Simulation summary

MgCd7O8 (P3m1), H in an interstitial position, growth conditions most conducive to defect formation by r2SCAN with HSE06 band edges → formation energy at the VBM for charge state +1 -1.26 eV
SrMg2Bi2 (P-3m1), substitutional Te impurity at the Bi site, growth conditions most conducive to defect formation by r2SCAN+rVV10 with HSE06 band edges → formation energy at the VBM for charge state +1 -0.31 eV, formation energy at the VBM for charge state 0 0.81 eV
3C-AlN, substitutional Mg impurity at the Al site, growth conditions most conducive to defect formation by r2SCAN with HSE06 band edges (remark: further charges may be stable) → formation energy at the VBM for charge state 0 2.28 eV, formation energy at the VBM for charge state -1 3.59 eV
Ag2AlBSe4 (I-4), Se-site vacancy, growth conditions most conducive to defect formation by r2SCAN with HSE06 band edges → formation energy at the VBM for charge state -4 12.03 eV
Sr3Sc2O6 (I4/mmm), Sr-on-Sc antisite defect, growth conditions most conducive to defect formation by r2SCAN with HSE06 band edges → formation energy at the VBM for charge state +1 1.88 eV, formation energy at the VBM for charge state 0 2.53 eV, formation energy at the VBM for charge state -1 3.37 eV
Al2CS (P-4m2), substitutional Mg impurity at the Al site, growth conditions most conducive to defect formation by r2SCAN with HSE06 band edges → formation energy at the VBM for charge state 0 2.56 eV, formation energy at the VBM for charge state -1 3.62 eV
Zn3BeTe4 (I-42m), interstitial Te, growth conditions most conducive to defect formation by r2SCAN+rVV10 with HSE06 band edges (remark: further charges may be stable) → formation energy at the VBM for charge state +2 2.75 eV, formation energy at the VBM for charge state +1 2.49 eV, formation energy at the VBM for charge state 0 2.85 eV, formation energy at the VBM for charge state -1 5.19 eV, formation energy at the VBM for charge state -2 7.46 eV
HgCd3Te4 (I-42m), interstitial Te, growth conditions most conducive to defect formation by r2SCAN+rVV10 with HSE06 band edges → formation energy at the VBM for charge state +3 1.90 eV, formation energy at the VBM for charge state +2 1.16 eV, formation energy at the VBM for charge state +1 1.34 eV, formation energy at the VBM for charge state 0 1.62 eV, formation energy at the VBM for charge state -1 3.66 eV
La3Cu3Bi4 (I-43d), Zr on La's site, in the growth that favours it most by r2SCAN+rVV10 with HSE06 band edges → formation energy at the VBM for charge state +1 0.86 eV, formation energy at the VBM for charge state 0 1.40 eV
W2SeS3 (Pm), H in an interstitial position, growth conditions most conducive to defect formation by r2SCAN+rVV10 with HSE06 band edges → formation energy at the VBM for charge state +1 1.30 eV, formation energy at the VBM for charge state 0 2.35 eV, formation energy at the VBM for charge state -1 3.64 eV
Sm2Ti2O5S2 (I4/mmm), F on S's site, in the growth that favours it most by r2SCAN with HSE06 band edges → formation energy at the VBM for charge state +1 -1.56 eV, formation energy at the VBM for charge state 0 0.41 eV
anti-CdCl2-type Cs2O (R-3m), substitutional N impurity at the O site, growth conditions most conducive to defect formation by r2SCAN+rVV10 with HSE06 band edges → formation energy at the VBM for charge state +2 0.08 eV, formation energy at the VBM for charge state +1 1.77 eV, formation energy at the VBM for charge state 0 2.57 eV, formation energy at the VBM for charge state -1 4.91 eV
Sr2VN3 (C2/c), vanadium-site vacancy, growth conditions most conducive to defect formation by r2SCAN with HSE06 band edges (remark: further charges may be stable) → formation energy at the VBM for charge state -3 10.37 eV, formation energy at the VBM for charge state -4 12.93 eV, formation energy at the VBM for charge state -5 15.51 eV
Ba2CaAl2As4 (C2/m), substitutional La impurity at the Ca site, growth conditions most conducive to defect formation by r2SCAN+rVV10 with HSE06 band edges → formation energy at the VBM for charge state +1 -0.42 eV, formation energy at the VBM for charge state 0 0.40 eV
scheelite-type DyNbO4, Dy-site vacancy, growth conditions most conducive to defect formation by r2SCAN with HSE06 band edges (remark: further charges may be stable) → formation energy at the VBM for charge state +3 3.45 eV, formation energy at the VBM for charge state +1 4.96 eV, formation energy at the VBM for charge state 0 6.16 eV, formation energy at the VBM for charge state -1 7.34 eV, formation energy at the VBM for charge state -2 8.61 eV, formation energy at the VBM for charge state -3 9.93 eV
Cu2CdSnTe3S (Cm), Co on Sn's site, in the growth that favours it most by r2SCAN+rVV10 with HSE06 band edges (remark: further charges may be stable) → formation energy at the VBM for charge state 0 1.34 eV, formation energy at the VBM for charge state -1 1.45 eV, formation energy at the VBM for charge state -2 2.05 eV
scheelite SrWO4 (I41/a), Cl on O's site, in the growth that favours it most by r2SCAN with HSE06 band edges → formation energy at the VBM for charge state +1 -1.67 eV, formation energy at the VBM for charge state 0 2.31 eV, formation energy at the VBM for charge state -1 8.75 eV
Ag2BeSnS4 (I-4), Sn-site vacancy, growth conditions most conducive to defect formation by r2SCAN with HSE06 band edges (remark: further charges may be stable) → formation energy at the VBM for charge state -4 10.02 eV
Ba2MgGa2P4 (C2/m), substitutional Si impurity at the Ga site, growth conditions most conducive to defect formation by r2SCAN with HSE06 band edges → formation energy at the VBM for charge state +1 -0.28 eV, formation energy at the VBM for charge state 0 0.63 eV, formation energy at the VBM for charge state -1 1.76 eV
K2GeSe3 (P-1), K-site vacancy, 2i site at (0.1, 0.2, 0.12), under the growth conditions most favorable for the defect by r2SCAN+rVV10 with HSE06 band edges (remark: further charges may be stable) → formation energy at the VBM for charge state 0 1.21 eV, formation energy at the VBM for charge state -1 2.09 eV
rhombohedral double perovskite Ba2BiSbO6, substitutional Si impurity at the Sb site, growth conditions most conducive to defect formation by r2SCAN with HSE06 band edges → formation energy at the VBM for charge state -1 3.85 eV
In3GaN4 (Cm), In-on-Ga antisite defect, chemical potential limit: equilibrium with host decomposition phases by r2SCAN with HSE06 band edges (remark: Its formation energy is below zero at every Fermi level, so either the crystal takes up this defect in bulk, or a competing phase that would limit it isn't listed) → formation energy at the VBM for charge state 0 -0.41 eV
Ca2Zr3O8 (C2/m), interstitial Zr, growth conditions most conducive to defect formation by r2SCAN with HSE06 band edges (remark: further charges may be stable) → formation energy at the VBM for charge state +4 -13.95 eV, formation energy at the VBM for charge state +3 -10.21 eV, formation energy at the VBM for charge state +2 -5.83 eV, formation energy at the VBM for charge state +1 -1.40 eV, formation energy at the VBM for charge state 0 3.16 eV
CsNaTe (P4/nmm), substitutional F impurity at the Te site, growth conditions most conducive to defect formation by r2SCAN+rVV10 with HSE06 band edges → formation energy at the VBM for charge state +1 -1.03 eV, formation energy at the VBM for charge state 0 1.07 eV, formation energy at the VBM for charge state -1 4.15 eV
Ba2LaBiO6 (C2/m), O-site vacancy, 4i site at (0.27, 0, 0.19), under the growth conditions most favorable for the defect by r2SCAN with HSE06 band edges (remark: further charges may be stable) → formation energy at the VBM for charge state +2 -3.02 eV, formation energy at the VBM for charge state +1 -0.88 eV, formation energy at the VBM for charge state 0 1.25 eV
sulvanite Cu3NbS4 (P-43m), interstitial S, growth conditions most conducive to defect formation by r2SCAN with HSE06 band edges → formation energy at the VBM for charge state 0 1.24 eV, formation energy at the VBM for charge state -2 6.80 eV
Ga3AlP4 (I-42m), substitutional Mg impurity at the Al site, growth conditions most conducive to defect formation by r2SCAN with HSE06 band edges → formation energy at the VBM for charge state 0 1.60 eV, formation energy at the VBM for charge state -1 1.67 eV
Mg2InSbN4 (Pmn2_1), In-on-Mg antisite defect, chemical potential limit: equilibrium with host decomposition phases by r2SCAN with HSE06 band edges (remark: further charges may be stable) → formation energy at the VBM for charge state +1 -1.45 eV
Cu2GeSe3 (Cc), interstitial Cu, growth conditions most conducive to defect formation by r2SCAN with HSE06 band edges → formation energy at the VBM for charge state +1 0.81 eV, formation energy at the VBM for charge state 0 1.27 eV, formation energy at the VBM for charge state -1 2.50 eV
SiSe2 (I-42d), Se-site vacancy, growth conditions most conducive to defect formation by r2SCAN+rVV10 with HSE06 band edges → formation energy at the VBM for charge state +2 0.37 eV, formation energy at the VBM for charge state +1 1.65 eV, formation energy at the VBM for charge state 0 1.49 eV, formation energy at the VBM for charge state -1 3.84 eV, formation energy at the VBM for charge state -2 6.49 eV
zinc-blende ZnSe (F-43m), N on Se's site, in the growth that favours it most by r2SCAN with HSE06 band edges → formation energy at the VBM for charge state +1 3.52 eV, formation energy at the VBM for charge state 0 2.79 eV, formation energy at the VBM for charge state -1 2.90 eV
CaZn3O4 (Cm), Er on Ca's site, in the growth that favours it most by r2SCAN with HSE06 band edges → formation energy at the VBM for charge state +1 -2.63 eV, formation energy at the VBM for charge state 0 0.35 eV